{"formula": "calcium copper oxide CaCu₂O₄", "sg": "Pmna", "case": "electrons as charge carriers", "xc": "r2SCAN + SOC", "remark": "The undoped crystal's own electrons and holes change the coefficient by 10 μV/K or more up to 10¹⁸ per cm³ at 900 K, and the second set's often at heavier doping and lower temperature too. Those values hang on the gap, and on giving electrons and holes the same relaxation time. r2SCAN usually makes a gap too narrow", "Seebeck coefficient at 600 K (doping 1e+18 per cm³) [μV/K]": -782, "Seebeck coefficient at 600 K (doping 1e+19 per cm³) [μV/K]": -584, "Seebeck coefficient at 600 K (doping 1e+20 per cm³) [μV/K]": -387, "Seebeck coefficient at 600 K (doping 1e+21 per cm³) [μV/K]": -195}